Task: estimate the HISS+SOC result for TaMoW2Co8 [P3m1].
Answer: volume of the unit cell (Z = 1) 140.7 Å³

Task: estimate the DFT-r2SCAN result for Cu2CdGeSe4 [P1].
Answer: unit-cell volume (16 atoms) 370.7 Å³ and volume per atom 23.17 Å³

Task: estimate the DFT-PBEsol result for copper aluminum sulfide [R3m, No. 160].
Answer: cell volume V (hexagonal axes) 220.0 Å³, number of atoms in the cell 12 and volume per atom 18.33 Å³

Task: estimate the DFT-r2SCAN result for P<sub>2</sub>Rb<sub>5</sub>Sb<sub>2</sub> [C2/m, No. 12].
Answer: unit-cell volume 688.9 Å³ and number of formula units Z 2

Task: estimate the PET-OMat-S (machine-learned potential) result for CNNb<sub>2</sub> [P4/mmm, No. 123].
Answer: volume of the conventional unit cell (Z = 1) 44.99 Å³

Q: What does DFT-PBEsol give for Ti2CrN3 [C2/m]?
A: The unit-cell volume (Z = 4) is 214.7 Å³.

Q: What does r2SCAN+rVV10 give for BaMgTe<sub>2</sub> [Pnma, No. 62]?
A: The conventional cell volume (16 atoms) is 580.2 Å³ and the volume per atom is 36.26 Å³.

Task: estimate the DFT-PBEsol result for hcp cadmium metal.
Answer: volume of the conventional unit cell (2 atoms) 41.01 Å³

Q: What does DFT-r2SCAN give for AuScSn [P6<sub>3</sub>/mmc, No. 194]?
A: The conventional cell volume is 124.6 Å³, the number of formula units Z is 2 and the volume per atom is 20.76 Å³.

Task: estimate the r2SCAN+rVV10 result for MnS<sub>6</sub>Ta<sub>3</sub> [P6<sub>3</sub>/mcm, No. 193].
Answer: unit cell volume (20 atoms) 360.2 Å³

Q: What does r2SCAN+rVV10 give for V2CAs [P63/mmc]?
A: The unit cell volume (8 atoms) is 93.60 Å³ and the volume per atom is 11.70 Å³.

Q: What does DFT-r2SCAN give for Ag<sub>2</sub>Ba<sub>6</sub>Zn [Immm, No. 71]?
A: The unit-cell volume is 1575 Å³ and the number of formula units Z is 4.

Q: What does DFT-r2SCAN give for C<sub>8</sub>GeMg<sub>4</sub>Ta<sub>6</sub> [P2/m, No. 10]?
A: The cell volume V is 251.4 Å³, the number of atoms in the cell is 19 and the volume per atom is 13.23 Å³.

Task: estimate the MACE-MPA-0 (machine-learned potential) result for Al<sub>4</sub>La<sub>2</sub>NiSi<sub>2</sub> [I4/mmm, No. 139].
Answer: cell volume 358.3 Å³ and number of formula units Z 2

Task: estimate the PET-OMAD-S (machine-learned potential) result for Cu<sub>2</sub>MgS<sub>4</sub>Si [I-42m, No. 121].
Answer: unit-cell volume 291.8 Å³ and number of atoms in the cell 16

Task: estimate the DFT-PBEsol result for MoN<sub>2</sub>W [Pmm2, No. 25].
Answer: unit cell volume 40.07 Å³ and number of formula units Z 1

Q: What does r2SCAN+U give for MnO<sub>3</sub>Ru [Pnma, No. 62]?
A: The unit cell volume is 208.0 Å³ and the number of atoms in the cell is 20.

Task: estimate the DFT-PBEsol result for Mn<sub>3</sub>Zr<sub>5</sub> [P4/mmm, No. 123].
Answer: unit cell volume 136.6 Å³, number of formula units Z 1 and volume per atom 17.07 Å³

Task: estimate the PBE+U result for AuBa<sub>4</sub>CrO<sub>6</sub> [Cmcm, No. 63].
Answer: cell volume V (Z = 4) 927.4 Å³ and volume per atom 19.32 Å³

Task: estimate the DFT-r2SCAN result for ZrTi2Pt4Si4 [Imm2].
Answer: unit cell volume (Z = 2) 343.2 Å³ and volume per atom 15.60 Å³

Task: estimate the r2SCAN+SOC result for AlAu<sub>3</sub>Zn<sub>2</sub> [Cmmm, No. 65].
Answer: volume of the conventional unit cell 187.6 Å³ and number of formula units Z 2

Task: estimate the DFT-PBEsol result for Ga<sub>2</sub>Li [P6/mmm, No. 191] (remark: doubtful).
Answer: unit cell volume (3 atoms) 50.57 Å³

Task: estimate the r2SCAN+D3(BJ)-ATM result for Ag<sub>2</sub>Cd<sub>2</sub>GaIn [Pm, No. 6].
Answer: cell volume 117.7 Å³ and number of formula units Z 1

Task: estimate the DFT-r2SCAN result for Ag<sub>3</sub>Ba<sub>2</sub>Hg<sub>2</sub> [Cmcm, No. 63].
Answer: unit cell volume 806.4 Å³ and number of formula units Z 4

Task: estimate the DFT-r2SCAN result for GeO<sub>4</sub>Si [P-42<sub>1</sub>m, No. 113].
Answer: volume of the unit cell 103.1 Å³ and number of atoms in the cell 12

Q: What does DFT-PBE give for CLaOSc [R3m, No. 160]?
A: The unit cell volume (hexagonal axes) is 187.0 Å³, the number of formula units Z is 3 and the volume per atom is 15.58 Å³.

Q: What does MACE-MPA-0 (machine-learned potential) give for HgMg<sub>5</sub>SSe<sub>5</sub> [Cm, No. 8]?
A: The cell volume (24 atoms) is 651.7 Å³.

Task: estimate the DFT-r2SCAN result for GeSn<sub>3</sub>V<sub>4</sub> [P-43m, No. 215] (remark: not the ground state).
Answer: volume of the unit cell (8 atoms) 232.6 Å³ and volume per atom 29.07 Å³

Q: What does SOGGA give for NbTa<sub>2</sub>W<sub>5</sub> [Amm2, No. 38]?
A: The unit cell volume is 518.1 Å³ and the number of atoms in the cell is 32.

Task: estimate the PET-OMat-S (machine-learned potential) result for Al<sub>2</sub>In<sub>3</sub>P<sub>2</sub>Sb<sub>3</sub> [R3m, No. 160].
Answer: unit cell volume (hexagonal axes, 30 atoms) 889.6 Å³ and volume per atom 29.65 Å³

Q: What does DFT-HSE06 give for SnZr [Cmcm, No. 63]?
A: The volume of the conventional unit cell (Z = 4) is 182.2 Å³ and the volume per atom is 22.78 Å³.

Task: estimate the r2SCAN+rVV10 result for Rh5Ge2Bi [Pbam].
Answer: unit cell volume (Z = 2) 248.0 Å³